At the r2SCAN+rVV10 level, tetragonal Co2La2O3S2 (I4/mmm) (remark: not the ground state) shows a magnetic moment of 6.00 μB per formula unit.

According to DFT (LDA), hexagonal SnMn6MgGe5 (P-6m2) (remark: another spin order may be lower) has a net moment per formula unit of 11.85 μB.

According to DFT-r2SCAN, tetragonal Re4YSi2 (P4_2/mnm) has a magnetic moment of 0.00 μB per formula unit.

At the HSE06+D3 level, hexagonal GeAs (P6_3/mmc) shows a magnetic moment of 0.00 μB per formula unit.

According to vdW-DF3-opt2, antifluorite Li2S (Fm-3m) has a net moment of 0.00 μB/formula unit.

At the DFT-r2SCAN level, monoclinic ReNbY2N6 (P2_1) shows a net magnetic moment per f.u. of 0.00 μB.

At the DFT-PBE level, CsLuMgTe3 (Cmcm) shows a total spin moment of 0.00 μB/formula unit.

At the DFT-r2SCAN level, triclinic Pr10Si6O20CN6 (P-1) (remark: 4f moments left out) shows a magnetic moment of 0.00 μB/formula unit.

According to r2SCAN+U, NiMnF5 (Immm) has a total moment μ_tot of 0.00 μB per formula unit.

According to r2SCANh, monoclinic In2CaO4 (P2_1/c) has a net moment of 0.00 μB/formula unit.

At the DFT-r2SCAN level, MnNi4Zn3 (I4/mmm) shows a net moment of 4.84 μB/formula unit.

At the r2SCAN+rVV10 level, rhombohedral Rh3Se8 (R-3) shows a total spin moment of 0.00 μB per formula unit.